DFT results

Crystal	Symmetry	Functional	Remark	Result
3R-niobium(IV) sulfide	R3m	r2SCAN+rVV10	-	unit-cell volume (hexagonal axes) 176.0 Å³; number of atoms in the cell 9
tetragonal SrLaON	P4/mmm	HSE06	-	unit cell volume 71.36 Å³; number of atoms in the cell 4; volume per atom 17.84 Å³
orthorhombic Cd2Zn2S3Se	Amm2	r2SCAN	-	unit cell volume 369.8 Å³; number of formula units Z 2
monoclinic copper diselenide (CuSe2)	C2/m	r2SCAN	-	volume of the conventional unit cell 369.5 Å³; number of formula units Z 6
monoclinic Ti5Rh	C2/m	MACE-MPA-0 (machine-learned potential)	-	unit cell volume (Z = 2) 195.8 Å³
monoclinic WP4	C2/c	r2SCAN	-	conventional cell volume (Z = 4) 325.6 Å³; volume per atom 16.28 Å³
Sc4Cu2ZnAl	R-3m	PET-MAD-S 1.6 (machine-learned potential)	-	cell volume V (hexagonal axes) 431.0 Å³; number of atoms in the cell 24; volume per atom 17.96 Å³
cubic NbIrCuAl	F-43m	PBEsol	-	unit cell volume 230.9 Å³; number of atoms in the cell 16
orthorhombic SbO2At	Cmcm	r2SCAN+D3(BJ)	-	unit-cell volume (Z = 4) 322.8 Å³
rhombohedral CsLuS2	R-3m	r2SCAN+rVV10	-	cell volume V (hexagonal axes, 12 atoms) 327.5 Å³
orthorhombic LaRhSi3	Fmm2	HISS	-	unit cell volume (Z = 4) 352.7 Å³
SrCaTi2O6	I-42m	rigid-ion Morse (force field)	-	unit-cell volume 234.1 Å³; number of formula units Z 2
trigonal CdHgS2	P3m1	PET-OMat-S (machine-learned potential)	-	unit cell volume 212.7 Å³; number of formula units Z 2
MgO	Fm-3m	PET-OMat-S+D3(BJ) (machine-learned potential)	-	unit cell volume (Z = 4) 74.71 Å³
tetragonal CaThGeTe	P4/mmm	r2SCAN+rVV10	-	unit cell volume (4 atoms) 118.7 Å³; volume per atom 29.67 Å³
monoclinic AuPTe	Cm	r2SCAN	doubtful: it relaxed to a cell whose proportions differ from the given one's by over 8%	unit cell volume 146.9 Å³; number of formula units Z 2
cubic NiIr7	Fm-3m	PBEsol	-	conventional cell volume 439.5 Å³; number of formula units Z 4
hexagonal RuPd5	P-62m	LDA	-	volume of the unit cell 84.24 Å³; number of atoms in the cell 6
trigonal magnesium metaniobate (MgNb2O6)	P-3	r2SCAN	-	unit-cell volume (Z = 1) 104.9 Å³; volume per atom 11.65 Å³
tetragonal SrHf3O6	P4/mmm	PBEsol	-	conventional cell volume (10 atoms) 134.3 Å³
vacancy-ordered double perovskite cesium hexabromostannate(IV)	-	SevenNet-0 (machine-learned potential)	-	cell volume 1410 Å³; number of atoms in the cell 36
orthorhombic YNi2Zn	Pmma	r2SCAN	-	volume of the unit cell 127.2 Å³; number of atoms in the cell 8
tetragonal carbon diselenide (CSe2)	P4_2/mnm	HSE06+D3	-	unit cell volume (6 atoms) 214.0 Å³
KZnCrF6	R-3m	r2SCAN+U	-	conventional cell volume (hexagonal axes, 54 atoms) 737.1 Å³; volume per atom 13.65 Å³